Calculated properties

D019 MoIr3, (0001) surface plane by RPBE → CO adsorption energy (RPBE) -1.61 eV